Mg4Ti15ReN20 (P4/m)
functional: DFT (r2SCAN)
unit cell volume: 379.6 Å³
number of atoms in the cell: 40
volume per atom: 9.490 Å³

In4PAs3 (Cm)
functional: DFT (r2SCAN)
volume of the unit cell (32 atoms): 888.8 Å³
volume per atom: 27.78 Å³

Cu2RuO5 (P2/m)
functional: DFT (r2SCAN)
conventional cell volume (Z = 2): 163.7 Å³

CrFe3 (R-3m)
functional: BLYP
remark: doubtful
unit cell volume (hexagonal axes, 12 atoms): 142.7 Å³

Sc5Y3N8 (R-3m)
functional: DFT (r2SCAN)
unit cell volume (hexagonal axes, Z = 3): 604.3 Å³

Pd2Ni2GeTi (P4mm)
functional: MACE-MPA-0 (machine-learned potential)
unit cell volume (Z = 1): 85.17 Å³
volume per atom: 14.20 Å³

MgZnO2 (C2/m)
functional: MACE-MPA-0 (machine-learned potential)
conventional cell volume: 238.2 Å³
number of formula units Z: 6
volume per atom: 9.927 Å³

cobalt blue (CoAl2O4)
functional: DFT (PBEsol)
cell volume V (Z = 8): 528.3 Å³
volume per atom: 9.434 Å³

Ta3CaN (Cmcm)
functional: MACE-MPA-0 (machine-learned potential)
unit cell volume: 337.1 Å³
number of atoms in the cell: 20
volume per atom: 16.86 Å³

lanthanum hafnate pyrochlore
functional: hybrid DFT (HSE06)
cell volume V: 1247 Å³
number of atoms in the cell: 88
volume per atom: 14.17 Å³

YV6W (P4/nmm)
functional: DFT (r2SCAN)
unit-cell volume: 255.8 Å³
number of formula units Z: 2

face-centered cubic silver
functional: SevenNet-l3i5 (machine-learned potential)
conventional cell volume: 72.29 Å³
number of atoms in the cell: 4
volume per atom: 18.07 Å³

BaAgTeF (P4/nmm)
functional: SOGGA
unit cell volume (8 atoms): 187.5 Å³

Na4NbS2F3 (R3m)
functional: HSE06+D3
cell volume (hexagonal axes, 30 atoms): 419.1 Å³
volume per atom: 13.97 Å³

LaHg2Zn (Fm-3m)
functional: DFT (r2SCAN)
conventional cell volume: 385.1 Å³
number of formula units Z: 4
volume per atom: 24.07 Å³

K2PdTe3O12 (R-3m)
functional: DFT (r2SCAN)
unit cell volume (hexagonal axes, Z = 3): 765.7 Å³

BiPa2O2 (I4/mmm)
functional: DFT (r2SCAN)
unit cell volume: 200.0 Å³
number of atoms in the cell: 10

NbWRu6Si4 (I4/mmm)
functional: DFT (PBEsol)
unit cell volume (24 atoms): 315.6 Å³

BaCa2O3 (P6_3/mmc)
functional: DFT (r2SCAN)
unit-cell volume (12 atoms): 190.0 Å³

GeSiO4 (Cmmm)
functional: MACE-MPA-0+D3(BJ) (machine-learned potential)
unit cell volume: 104.7 Å³
number of formula units Z: 2

Ag2Al7 (P-31m)
functional: DFT (r2SCAN)
volume of the conventional unit cell: 146.2 Å³
number of atoms in the cell: 9

NaPF6 (Fm-3m)
functional: DFT (PBEsol)
unit cell volume: 483.4 Å³
number of atoms in the cell: 32
volume per atom: 15.11 Å³

Cs2Mg4GeSb2 (I4/mmm)
functional: DFT (r2SCAN)
unit cell volume (18 atoms): 561.2 Å³

YScCTe (P-3m1)
functional: BEEF-vdW
volume of the conventional unit cell (Z = 2): 163.6 Å³